calcite-type gallium borate (space group R-3c, rhombohedral), temperature: 300, grain: 20 / DFT (PBEsol) / lattice thermal conductivity along c at 300 K by the Boltzmann equation in PBEsol 16.48 W/(m K)